{"formula": "cubic perovskite BaNbO3", "xc": "the RPA on formation and cohesion (on r2SCAN's orbitals)", "E_coh (RPA) [eV/atom]": 6.29, "RPA formation energy [eV/atom]": -3.06}
{"formula": "Li3Al(BO3)2", "sg": "P-1", "xc": "the RPA on formation and cohesion (on r2SCAN's orbitals)", "E_coh (RPA) [eV/atom]": 5.52, "RPA formation energy [eV/atom]": -2.738}
{"formula": "ZrAl2Si", "sg": "I-4m2", "xc": "the RPA on formation and cohesion (on r2SCAN's orbitals)", "E_coh (RPA) [eV/atom]": 4.67}
{"formula": "PdCu3Au4", "sg": "P4/mmm", "xc": "the RPA on formation and cohesion (on r2SCAN's orbitals)", "E_coh (RPA) [eV/atom]": 3.41, "RPA formation energy [eV/atom]": -0.10}